Q: What does DFT (r2SCAN) give for CaPd3Si2 (Imma)?
A: The K_0 is 130 GPa.

Task: estimate the r²SCAN+rVV10 with HSE06 band edges result for the hexagonal Re (0001)/pyrochlore Lu2Sn2O7 (110) interface (remark: this method failed a lab check: a barrier's change between two metals on one substrate).
Answer: E_c − E_F at the interface 0.80 eV and E_F − E_v at the interface 3.65 eV